Sc₂HfAl₉ in P4/mmm; PBEsol with spin–orbit coupling; electron–phonon coupling constant λ 0.26; proportion of the total e-ph coupling strength λ carried by the three lowest-lying branches 18 %; critical temperature for superconductivity 0.00 K; superconducting Tc from anisotropic theory 0.00 K; electronic heat capacity coefficient renormalised by electron-phonon coupling 12 mJ/(K² mol of formula units); density of states at the Fermi level for both spins 0.34 per eV per atom
Ca2Cu in Pnma; DFT-r2SCAN; electron–phonon coupling constant λ 0.18; proportion of the total e-ph coupling strength λ carried by the three lowest-lying branches 25 %; critical temperature for superconductivity 0.00 K; superconducting Tc from anisotropic theory 0.00 K; electronic heat capacity coefficient renormalised by electron-phonon coupling 5.5 mJ/(K² mol of formula units); density of states at the Fermi level for both spins 0.66 per eV per atom
ScCd3 in P63/mmc; DFT-r2SCAN; electron–phonon coupling constant λ 0.30; proportion of the total e-ph coupling strength λ carried by the three lowest-lying branches 19 %; critical temperature for superconductivity 0.00 K; superconducting Tc from anisotropic theory 0.00 K; electronic heat capacity coefficient renormalised by electron-phonon coupling 6.6 mJ/(K² mol of formula units); density of states at the Fermi level for both spins 0.54 per eV per atom
TiNi₂Cu in Pmmn; DFT-r2SCAN; electron–phonon coupling constant λ 0.23; proportion of the total e-ph coupling strength λ carried by the three lowest-lying branches 21 %; critical temperature for superconductivity 0.00 K; superconducting Tc from anisotropic theory 0.00 K; electronic heat capacity coefficient renormalised by electron-phonon coupling 5.6 mJ/(K² mol of formula units); density of states at the Fermi level for both spins 0.49 per eV per atom